Calculated properties

- La2Zn2Ge in C2/m: DFT (r2SCAN) hydrostatic bulk modulus 57.4 GPa
- BiSnIrO6 in P-31c: DFT (r2SCAN) hydrostatic bulk modulus 126 GPa
- Sr$_{4}$Ti$_{3}$TaO$_{12}$ in Im$\bar{3}$m: r2SCAN+U hydrostatic bulk modulus 186 GPa
- Sr$_{4}$ZrTi$_{3}$O$_{12}$ in P4/mmm: DFT (r2SCAN) hydrostatic bulk modulus 180 GPa
- Zr(IO$_{3}$)$_{4}$ in P4/n: r2SCAN+rVV10 hydrostatic bulk modulus 51.8 GPa
- CsRb$_{2}$PaO$_{4}$ in C2/m: DFT (r2SCAN) hydrostatic bulk modulus 30.1 GPa
- Y4GaSbS9 in Aea2: DFT (r2SCAN) hydrostatic bulk modulus 60.9 GPa
- Ta2Fe5AlB2 in P4/mbm: DFT (r2SCAN) hydrostatic bulk modulus 274 GPa
- Ba$_{2}$MoO$_{5}$ in Pna2$_{1}$: DFT (r2SCAN) hydrostatic bulk modulus 63.0 GPa
- Zr$_{5}$Sb$_{3}$ in P6$_{3}$/mcm: DFT (r2SCAN) hydrostatic bulk modulus 111 GPa
- PbCu$_{2}$SiS$_{4}$ in P3$_{2}$21: DFT (r2SCAN) hydrostatic bulk modulus 60.7 GPa
- BaCu$_{2}$S$_{2}$ in Pnma: DFT (r2SCAN) hydrostatic bulk modulus 73.1 GPa
- Ti$_{2}$FeRh$_{5}$B$_{2}$ in P4/mbm: DFT (r2SCAN) hydrostatic bulk modulus 234 GPa
- MgAl2GeN4 in I-42m: DFT (r2SCAN) hydrostatic bulk modulus 189 GPa
- Ca$_{4}$Ir$_{6}$O$_{19}$ in I23: DFT (r2SCAN) hydrostatic bulk modulus 89.5 GPa
- calcium hafnate in P4mm: DFT (r2SCAN) hydrostatic bulk modulus 140 GPa